Compound & Symmetry & Method & Volume of the unit cell [Å³] & Number of formula units Z \\
\hline
Hf-Zr-Nb-W compound HfZrNb2W2 & Pmma, no. 51 & GGA-PBEsol & 224.3 & 2 \\